{"compound": "Cr2Ge", "space_group": "Pnma", "method": "r²SCAN", "theoretical electronic band gap [eV]": 0.00}
{"compound": "Rh5Pt3", "space_group": "Cmmm", "method": "r²SCAN", "Rh 4d orbital occupancy per atom": 8.2, "occupied Rh 4d band centre relative to E_F [eV]": -2.94, "Pt 5d orbital occupancy per atom": 8.8, "occupied Pt 5d band centre relative to E_F [eV]": -3.96}
{"compound": "ZrGe5Ta2C2", "space_group": "I4/mmm", "method": "r²SCAN+SOC", "volume per atom [Å3/atom]": 15.8}
{"compound": "CuTaO3", "space_group": "Pnma", "method": "r²SCAN", "remark": "has imaginary modes; without LO-TO splitting", "highest optical phonon frequency at Γ [cm^-1]": 855}
{"compound": "ordered PtS0.75Se0.5Te0.75", "space_group": "P3m1", "method": "optB88-vdW", "remark": "doubtful", "near-Fermi-level density of states (DOS, window half-width ≈ 0.4 eV) [states/eV per atom]": 0.590}
{"compound": "ordered Sc0.5Al0.5N", "space_group": "P2/m", "method": "HSE", "theoretical direct gap E_g,dir [eV]": 1.913}
{"compound": "hexagonal La2O3", "space_group": "P-3m1", "system": "vacancy of La next to a vacancy of O", "method": "HSE", "remark": "v_La–v_O(-5) may not be converged", "metastable (-4/-5) level relative to the valence band maximum [eV]": 5.27, "metastable (-4/-5) level's depth below the conduction band minimum [eV]": 0.04}
{"compound": "Mg4B6O12S", "space_group": "I-43m", "system": "for T = 600 K", "method": "r²SCAN", "frequency at 50% cumulative lattice thermal conductivity for 100 nm grains [cm^-1]": 123, "frequency at 90% cumulative lattice thermal conductivity for 100 nm grains [cm^-1]": 583}